formula, symmetry, system, method, remark, result
α-Sr2P2O7(001) surface, -, "top layer SrO2, then P, from the bulk band edges", DFT-r2SCAN, -, conduction band minimum below the vacuum level 0.35 eV
PtVS2, P63/mmc, -, DFT-r2SCAN, -, bulk elastic modulus 144 GPa
Ba2Rh3PdSb4, P-4m2, -, DFT-r2SCAN, -, principal component of the electric field gradient at the barium site 1.37 ×10²¹ V/m²; Ba-site field-gradient asymmetry parameter 0.63; Ba quadrupolar coupling magnitude 7.83 MHz; highest ν_NQR(Ba) 4.17 MHz; principal component of the electric field gradient at the palladium site 3.77 ×10²¹ V/m²; Pd-site field-gradient asymmetry parameter 0.00
RhBiP, P21/c, -, DFT-r2SCAN, -, N(EF) 0.045 per eV per atom
TlCuHfTe3, Pnma, -, r²SCAN+rVV10, -, ΔEf -0.62 eV per atom
MgAg9Zn2, P4/mmm, -, DFT-r2SCAN, -, bulk resistivity times mean free path along the axis where the product is largest 9.95 ×10⁻¹⁶ Ω m²
In4AlSb3P2, Cm, -, DFT-r2SCAN, -, lattice parameter a 22.71 Å; lattice parameter b 4.401 Å; c-axis length 6.207 Å; density 5.074 g/cc; mean nearest-neighbour (NN) spacing 2.582 Å; conventional-cell β 105.5 °
Cu3AsS4, I-42m, "nickel dopant on an arsenic site, substituted fraction x = 1/5", r²SCAN+rVV10, -, substitution energy E_sub -0.28 eV
PtAuAg2, P4mm, -, EAM (force field), -, GH 36.04 GPa; Hill-averaged Young's modulus 98.92 GPa; elastic constant C11 211.7 GPa; elastic constant C12 91.03 GPa; elastic constant C13 111.5 GPa; elastic constant C33 136.0 GPa
stannite Cu2ZnGeS4, -, "silver dopant on a zinc site, substituted fraction x = 1/5", DFT-r2SCAN, -, lattice parameter a 5.319 Å; c-axis length 10.57 Å; avg. dopant–NN distance (4 neighbors) 2.500 Å; relative variation of the volume per atom 0.936 %
MoCrAl2B2, Amm2, -, DFT-r2SCAN, -, mean imaginary dielectric constant ε₂ due to interband transitions at wavelengths of 800 to 2500 nm 16
Y8NSe3S4, R-3m, -, DFT-r2SCAN, -, imaginary dielectric function ε2 (interband only) at 0.5 eV 66; imaginary dielectric function ε2 (interband only) at 0.75 eV 38; imaginary dielectric function ε2 (interband only) at 1 eV 27; imaginary dielectric function ε2 (interband only) at 1.25 eV 18; imaginary dielectric function ε2 (interband only) at 1.5 eV 10; imaginary dielectric function ε2 (interband only) at 2 eV 5.7
MgScGaO4, Imma, temperature: 300 K, DFT-r2SCAN, -, heat-carrier mean free path (median) 180 nm; median vg (heat carriers) 4.5 km/s; thermal-conductivity-weighted median phonon lifetime 32 ps
Co2HfZr2S8, C2/m, at the lattice parameters of Mn2HfZr2S8, OFR2, -, density of electronic states g(E) within roughly 0.4 eV on either side of the Fermi level 0.451 states/eV per atom; degree of spin polarisation around EF -4.50 %; maximum atom-resolved spin moment 1.024 μ_B
BaMg2PtSi, I4mm, -, DFT-r2SCAN, -, intensity reflection coefficient at 450 nm 47 %; intensity reflection coefficient at 550 nm 58 %; intensity reflection coefficient at 633 nm 56 %; intensity reflection coefficient at 650 nm 56 %
CaIn2S3O, Cm, at the lattice parameters of CaBi2S3O, DD-RSH-CAM, -, calculated direct band gap 2.782 eV
Mg6AgIn5, Cmmm, -, DFT-r2SCAN, -, shear modulus G 18.9 GPa; Young's modulus of elasticity 50.5 GPa; Poisson's coefficient ν 0.33; density 5.24 g/cc; bulk modulus 50.6 GPa; elastic anisotropy (universal index) 0.41
C4H6O4Zn, P21/c, -, r²SCAN+rVV10, -, 46 component of the elastic stiffness tensor in Voigt notation -1.1 GPa
SrMgPd2In4, Amm2, -, DFT-r2SCAN, -, N(EF) 0.28 per eV per atom
GeSiCSn, Pm, "neutral missing carbon atom (next to 1 Si), supercell of 32 atoms", DFT-r2SCAN, -, largest host-atom relaxation distance 0.359 Å
Ba2Hf7O16, R-3, -, DFT-HSE06, -, calculated Eg 5.71 eV
CsKCoH3, P-1, -, DFT-r2SCAN, the magnetic order is undecided, net spin moment 0.28 μ_B/atom
Li2TiCl6, R-3, -, r²SCAN+rVV10, -, hole eff. mass (ab plane) 4.4 m0; mh* along c 0.71 m0
NiPtO2, R-3m, -, DFT-HSE06, -, maximum magnitude of the atomic-sphere moment μ(Ni) 1.41 μ_B; maximum magnitude of the atomic-sphere moment μ(Pt) 0.14 μ_B